{"compound": "trigonal Rb2PtC2(10-10) on cubic lithium bromide (100), lattice match 2", "method": "r2SCAN+rVV10 with HSE06 band edges", "valence-band edge of Rb2PtC2 above that of LiBr [eV]": 5.15, "conduction-band edge of Rb2PtC2 above that of LiBr [eV]": 0.505}
{"compound": "cubic zinc selenide (110) on tetragonal manganese(II) fluoride (100)", "method": "r2SCAN+rVV10 with HSE06 band edges", "valence-band edge of ZnSe above that of MnF2 [eV]": 1.14, "conduction-band edge of ZnSe above that of MnF2 [eV]": -1.33}
{"compound": "cubic yttrium nitride (100) on cubic barium stannate (110)", "method": "r2SCAN+rVV10 with HSE06 band edges", "valence-band edge of YN above that of BaSnO3 [eV]": 2.52, "conduction-band edge of YN above that of BaSnO3 [eV]": 0.996}
{"compound": "hexagonal Al5C3N(0001) on monoclinic nickel phosphorus trisulfide (001)", "method": "r2SCAN+rVV10 with HSE06 band edges", "valence-band edge of Al5C3N above that of NiPS3 [eV]": 1.50, "conduction-band edge of Al5C3N above that of NiPS3 [eV]": 0.803}
{"compound": "cubic ErAuSn(110) on orthorhombic antimony trisulfide (100)", "method": "r2SCAN+rVV10 with HSE06 band edges", "remark": "4f levels left out", "valence-band edge of ErAuSn above that of Sb2S3 [eV]": 1.38, "conduction-band edge of ErAuSn above that of Sb2S3 [eV]": -0.383}
{"compound": "rhombohedral BBO(11-20) on rhombohedral indium monoselenide (0001)", "method": "r2SCAN+rVV10 with HSE06 band edges", "valence-band edge of BaB2O4 above that of InSe [eV]": -0.95, "conduction-band edge of BaB2O4 above that of InSe [eV]": 4.65}
{"compound": "R-3m AgInO2(01-12) on P-4m2 CdZnTe2(001) [zincblende (100)]", "method": "r2SCAN+rVV10 with HSE06 band edges", "valence-band edge of AgInO2 above that of CdZnTe2 [eV]": -1.62, "conduction-band edge of AgInO2 above that of CdZnTe2 [eV]": -1.53}
{"compound": "trigonal tin diselenide (0001) on rhombohedral SnSb2Te4(0001)", "method": "r2SCAN+rVV10 with HSE06 band edges", "valence-band edge of SnSe2 above that of SnSb2Te4 [eV]": -1.13, "conduction-band edge of SnSe2 above that of SnSb2Te4 [eV]": -0.0838}
{"compound": "tetragonal Ca4As2O(001) on cubic Mg3NF3(100)", "method": "r2SCAN+rVV10 with HSE06 band edges", "valence-band edge of Ca4As2O above that of Mg3NF3 [eV]": 2.29, "conduction-band edge of Ca4As2O above that of Mg3NF3 [eV]": -1.33}
{"compound": "cubic barium selenide (100) on orthorhombic La3TaO7(100)", "method": "r2SCAN+rVV10 with HSE06 band edges", "valence-band edge of BaSe above that of La3TaO7 [eV]": 1.19, "conduction-band edge of BaSe above that of La3TaO7 [eV]": -1.07}
{"compound": "tetragonal copper zinc germanium sulfide (110) on cubic potassium sulfide (110)", "method": "r2SCAN+rVV10 with HSE06 band edges", "valence-band edge of Cu2ZnGeS4 above that of K2S [eV]": 0.341, "conduction-band edge of Cu2ZnGeS4 above that of K2S [eV]": -1.35}
{"compound": "indium monoselenide (0001) (P-6m2) on rhombohedral lithium cobalt oxide (10-14)", "method": "r2SCAN+rVV10 with HSE06 band edges", "valence-band edge of InSe above that of LiCoO2 [eV]": 0.84, "conduction-band edge of InSe above that of LiCoO2 [eV]": -2.31}